Calculations on Al4PAs3 (space group Amm2) with PET-OMat-S+D3(BJ) (machine-learned potential) yield a volume of the conventional unit cell of 353.7 Å³ and a number of formula units Z of 2.

Calculations on orthorhombic Tb₃Cu₄Si₄ (space group #71) with r2SCAN yield a unit cell volume of 369.6 Å³, a number of formula units Z of 2 and a volume per atom of 16.80 Å³.

Calculations on hexagonal SrLiSb (space group #194) with MACE-MPA-0 (machine-learned potential) yield a unit cell volume (Z = 2) of 167.0 Å³.

With PET-OMat-S (machine-learned potential), we obtain for Zr3N2 (space group Immm) a cell volume V (Z = 2) of 147.4 Å³.

With SevenNet-0 (machine-learned potential), we obtain for delta-WN a volume of the unit cell of 20.80 Å³ and a number of atoms in the cell of 2.

Calculations on tetragonal BaYPb (space group #139) with GAM yield a unit cell volume (12 atoms) of 493.0 Å³ and a volume per atom of 41.08 Å³.

Calculations on hexagonal VSe (space group #194) with r2SCAN-L (remark: not the ground state) yield a unit-cell volume (Z = 2) of 75.60 Å³.

Calculations on monoclinic Mg₃Se₂S (space group #9) with r2SCAN yield a volume of the unit cell (Z = 4) of 600.7 Å³.

Calculations on cubic ScPtAs (space group #216) with WC yield a conventional cell volume (12 atoms) of 227.7 Å³.

Calculations on fcc La with PBE yield a cell volume (4 atoms) of 147.1 Å³.

With r2SCAN0, we obtain for BaCaHf7O16 (space group R3) a unit cell volume (hexagonal axes) of 933.8 Å³, a number of formula units Z of 3 and a volume per atom of 12.45 Å³.

Calculations on orthorhombic Be₂Zn₂STe₃ (space group #25) with HISS yield a cell volume V of 184.0 Å³, a number of formula units Z of 1 and a volume per atom of 23.00 Å³.

With r2SCAN+U, we obtain for Rb2KV2F7 (space group I4/mmm) a unit cell volume of 381.6 Å³, a number of atoms in the cell of 24 and a volume per atom of 15.90 Å³.

With r2SCAN, we obtain for trigonal SrZn₂As₂ (space group #164) a volume of the conventional unit cell (Z = 1) of 111.8 Å³.

Calculations on KBa2O6I (space group R-3) with PBEsol yield a volume of the unit cell (hexagonal axes, Z = 3) of 482.7 Å³ and a volume per atom of 16.09 Å³.

Calculations on cubic Cd₃In (space group #221) with r2SCAN-L yield a cell volume V (4 atoms) of 92.85 Å³.

With PBE+U, we obtain for hexagonal AgCr₃F₁₀ (space group #186) a unit cell volume of 440.4 Å³, a number of atoms in the cell of 28 and a volume per atom of 15.73 Å³.

Calculations on Rb3NbO8 (space group I-42m) with PBEsol yield a conventional cell volume of 398.6 Å³, a number of formula units Z of 2 and a volume per atom of 16.61 Å³.

Calculations on Ba2NiTeO6 (space group Fm-3m) with HSEsol (remark: not the ground state) yield a unit cell volume (Z = 4) of 515.5 Å³ and a volume per atom of 12.89 Å³.

With PET-MAD-S 1.6 (machine-learned potential), we obtain for monoclinic ordered BaN₃I₀.₅Br₀.₅ (space group #6) a conventional cell volume of 218.8 Å³ and a number of atoms in the cell of 10.

With HSE06, we obtain for trigonal MgYNi₂P₂ (space group #164) a unit cell volume (Z = 1) of 92.68 Å³.

Calculations on rhombohedral Be₃ZnTe₃S (space group #160) with HSE06 yield a unit cell volume (hexagonal axes, 24 atoms) of 520.2 Å³.

With r2SCANh, we obtain for tetragonal NaAlSe₂ (space group #140) a cell volume V (16 atoms) of 368.8 Å³.

With PBEsol, we obtain for orthorhombic ordered In₀.₅Al₀.₂₅Ga₀.₂₅P₀.₅As₀.₅ (space group #46) a volume of the conventional unit cell of 769.0 Å³ and a number of atoms in the cell of 32.

Calculations on WPdNi (space group Cmcm) with LDA yield a conventional cell volume of 156.1 Å³ and a number of atoms in the cell of 12.

With r2SCAN+rVV10, we obtain for monoclinic AgZnGaS₃ (space group #8) a volume of the conventional unit cell (Z = 2) of 247.1 Å³.

Calculations on tetragonal ScTi₄Ga₅ (space group #123) with PET-OMat-S (machine-learned potential) yield a unit cell volume of 163.1 Å³ and a number of formula units Z of 1.

Calculations on HgCdSTe (space group R3m) with SevenNet-0 (machine-learned potential) yield a volume of the unit cell (hexagonal axes) of 376.9 Å³ and a number of atoms in the cell of 12.

With PBEsol, we obtain for tetragonal Ga₃As₂N₅ (space group #119) a volume of the unit cell (20 atoms) of 258.1 Å³.

Calculations on orthorhombic CsRbK₂Zn₂O₄ (space group #38) with LDA yield a unit cell volume of 424.6 Å³ and a number of formula units Z of 2.

With r2SCAN, we obtain for CsCl-type ZnO a conventional cell volume of 18.65 Å³ and a number of atoms in the cell of 2.

With PBE, we obtain for trigonal Cd₃HgS₃Se (space group #156) a conventional cell volume of 218.2 Å³ and a number of formula units Z of 1.